{"formula": "MnTe", "sg": "Cmc21", "xc": "PBEsol", "unit-cell volume [Å³]": 232.0, "number of atoms in the cell": 8, "volume per atom [Å³]": 29.00}
{"formula": "Ag2TeI6", "sg": "R-3", "xc": "r²SCAN+D3(BJ)", "unit-cell volume (hexagonal axes) [Å³]": 964.2, "number of atoms in the cell": 27}
{"formula": "TiNbCu2", "sg": "Pmm2", "xc": "PBE", "unit-cell volume (Z = 1) [Å³]": 59.71}
{"formula": "CuAl2-type Ta2Ni", "sg": "I4/mcm", "xc": "r²SCAN", "unit-cell volume [Å³]": 185.4, "number of formula units Z": 4}
{"formula": "Ga6NP2As3", "sg": "Cm", "xc": "GFN1-xTB (tight binding)", "unit-cell volume (24 atoms) [Å³]": 514.7, "volume per atom [Å³]": 21.45}
{"formula": "Ba2Bi", "sg": "I4/mmm", "xc": "PBE+D4", "unit-cell volume [Å³]": 537.7, "number of formula units Z": 4}
{"formula": "In2GeSiO7", "sg": "Cm", "xc": "r²SCAN", "unit-cell volume (Z = 2) [Å³]": 275.0}
{"formula": "Y3AsS2", "sg": "I4/mmm", "xc": "r²SCAN", "unit-cell volume (Z = 2) [Å³]": 268.0}
{"formula": "L12 TaIr3", "sg": "Pm-3m", "xc": "rev-vdW-DF2", "unit-cell volume [Å³]": 59.39, "number of formula units Z": 1}
{"formula": "SrCa(O2)2", "sg": "C2", "xc": "r²SCAN", "unit-cell volume (12 atoms) [Å³]": 161.5}
{"formula": "Co13Pt3", "sg": "Pmm2", "xc": "r²SCAN", "unit-cell volume [Å³]": 186.9, "number of formula units Z": 1, "volume per atom [Å³]": 11.68}
{"formula": "CdIn2SiO6", "sg": "R-3", "xc": "PBEsol", "unit-cell volume (hexagonal axes) [Å³]": 340.7, "number of formula units Z": 3}
{"formula": "1T-SnSe2", "xc": "rev-vdW-DF2", "unit-cell volume (Z = 1) [Å³]": 80.85}
{"formula": "Mn2Ga2Ge", "sg": "P-3m1", "xc": "SevenNet-0 (machine-learned potential)", "unit-cell volume (Z = 1) [Å³]": 75.37}
{"formula": "Sc6Al2BO", "sg": "Fm-3m", "xc": "r²SCAN", "unit-cell volume [Å³]": 728.9, "number of formula units Z": 4}
{"formula": "La6AuS5", "sg": "C2/m", "xc": "r²SCAN+rVV10", "unit-cell volume (Z = 2) [Å³]": 624.2}
{"formula": "MgAu3", "sg": "P63/mmc", "xc": "r²SCAN", "unit-cell volume [Å³]": 138.4, "number of atoms in the cell": 8}
{"formula": "Sr2SnSe4", "sg": "Ama2", "xc": "r²SCAN+rVV10", "unit-cell volume [Å³]": 843.1, "number of formula units Z": 4}
{"formula": "Mn4GeSi3", "sg": "P21", "xc": "r²SCAN", "unit-cell volume [Å³]": 195.5, "number of formula units Z": 2, "volume per atom [Å³]": 12.22}
{"formula": "Pr5Co19B6", "sg": "P6/mmm", "xc": "r²SCAN", "unit-cell volume [Å³]": 377.7, "number of formula units Z": 1}
{"formula": "CdZn3Te4", "sg": "P-43m", "xc": "TPSSh", "unit-cell volume [Å³]": 241.5, "number of formula units Z": 1}
{"formula": "Pb3CdSeTe3", "sg": "Amm2", "xc": "PBE", "unit-cell volume [Å³]": 549.4, "number of formula units Z": 2}
{"formula": "HfSnS4", "sg": "P21/m", "xc": "HSE06+D3", "unit-cell volume (12 atoms) [Å³]": 278.3}
{"formula": "DySCl", "sg": "P21/c", "xc": "r²SCAN", "unit-cell volume (Z = 4) [Å³]": 294.2}
{"formula": "SrLa2Ru", "sg": "R-3m", "xc": "r²SCAN", "unit-cell volume (hexagonal axes) [Å³]": 462.6, "number of atoms in the cell": 12, "volume per atom [Å³]": 38.55}
{"formula": "MgNi2Ga", "sg": "Fm-3m", "xc": "PET-OMat-S (machine-learned potential)", "unit-cell volume [Å³]": 206.5, "number of atoms in the cell": 16}
{"formula": "Sc2Al2SiO8", "sg": "C2/m", "xc": "SevenNet-0 (machine-learned potential)", "unit-cell volume [Å³]": 270.7, "number of atoms in the cell": 26}
{"formula": "scheelite HfGeO4", "xc": "r²SCAN+rVV10", "unit-cell volume [Å³]": 246.2, "number of formula units Z": 4, "volume per atom [Å³]": 10.26}
{"formula": "ZrTiO4", "sg": "C2/c", "xc": "r²SCAN", "unit-cell volume (24 atoms) [Å³]": 254.9}
{"formula": "GaInPSb", "sg": "C2/m", "xc": "PBEsol", "unit-cell volume [Å³]": 170.6, "number of formula units Z": 2, "volume per atom [Å³]": 21.33}
{"formula": "triphylite (LiFePO4)", "xc": "BLYP", "unit-cell volume (Z = 4) [Å³]": 306.9}
{"formula": "NaScSe2", "sg": "P-3m1", "xc": "r²SCAN", "unit-cell volume (4 atoms) [Å³]": 92.88}